InAl2Y6Li3 (Immm)
functional: rev-vdW-DF2
remark: doubtful: it includes the strain energy of another functional's geometry
formation energy: -0.27 eV atom⁻¹

InBi3O6 (R-3), Bi(i) center
functional: r2SCAN with HSE06 band edges
remark: further charges may be stable
0–0 transition energy for hole capture starting from charge state +1: 1.78 eV
reorganisation energy λ for hole capture by a centre of charge +1: 0.83 eV
average vibrational quantum for hole capture by a center of charge +1: 41 meV
lower bound on the Huang–Rhys factor S for hole capture in charge state +1: 20.5
classical barrier ΔEb for non-radiative hole capture in the +1 charge state: 0.27 eV
vertical emission energy for radiative hole capture by the +1 state: 0.95 eV

La5AgTe8 (I-4)
functional: r2SCAN+rVV10
E above hull: 35 meV/atom
cohesive energy: 4.83 eV atom⁻¹
crystal density: 6.78 g/cc
DFT+SOC formation energy: -1.657 eV atom⁻¹

Zn3Ni2Yb (P6/mmm)
functional: r2SCAN
position of the reflectivity dip: 520 nm
reflectance R(λ_dip): 50 %

TiCaCsBr6 (C2)
functional: r2SCAN+U+rVV10
local magnetic moment on Ti: 0.89 Bohr magnetons

YSi3N5 (P2_12_12_1), Va(Y) center
functional: r2SCAN with HSE06 band edges
emission linewidth at 300 K for electron capture by the -2 charge state: 0.63 eV

NiTl2Na3O6 (C2/m)
functional: r2SCAN+U
formation energy: -1.26 eV atom⁻¹

TiU3Rb3S8 (R-3m)
functional: r2SCAN+rVV10
magnetization: 0.25 T
P(EF): 100 %

amorphous Se50Si50
functional: r2SCAN with HSE06's shift
remark: a learned potential made the glass; this method failed a lab check: Tauc gap, between like materials
calculated Tauc gap: 1.872 eV

NaInWF6 (P-31c)
functional: r2SCAN+U
E above hull: 131 meV/atom
crystal density: 4.41 g/cc

CaO (100) [Fm-3m]/Sr3SiO (010) [Pnma] interface, fit 2
functional: r2SCAN+rVV10
ideal work of separation: 0.595 J/m2
shortest interatomic distance across the interface: 2.31 angstrom
interface dipole: -0.614 eV

CaMn3O13P3 (P2_1/m)
functional: r2SCAN+U
electron effective mass along b: 0.60 m_e
effective mass of electrons at an angle of 19° to the crystallographic c axis: 32 m_e
electron effective mass m* along a direction tilted 19° from the reciprocal axis a*: 47 m_e

Co2YLaSi4 (Amm2)
functional: r2SCAN
occupation n_5d per La atom: 2.4
occupied La 5d band centre relative to EF: -2.85 eV
occupation n_4f per La atom: 0.2
occupied La 4f band centre relative to EF: -1.80 eV
occupation n_4d per Y atom: 2.2
occupied Y 4d band centre relative to EF: -2.73 eV

Ga2Pt4Ca3Sr (C2)
functional: r2SCAN
formation energy: -0.99 eV atom⁻¹

ZnCu5Sb (P4/mmm)
functional: r2SCAN
N(EF) with SOC: 0.34 per eV per atom

Cu2YO4 (I4_1/a)
functional: r2SCAN
net spin moment: 0.00 μ_B/atom